Task: estimate the DFT-LDA result for tetragonal FeIr<sub>8</sub> [I4/mmm, no. 139].
Answer: total magnetic moment 1.50 μB/formula unit

Q: What does r2SCAN+rVV10 give for NbNiOs [Cmcm]?
A: The total magnetic moment is 0.00 μB/formula unit.

Q: What does r2SCAN meta-GGA give for BeNb2N4 [I-4]?
A: The total magnetic moment is 0.00 μB/formula unit.

Task: estimate the r2SCAN meta-GGA result for monoclinic FeZr<sub>2</sub>S<sub>4</sub> [Cm, no. 8].
Answer: total magnetic moment 0.00 μB/formula unit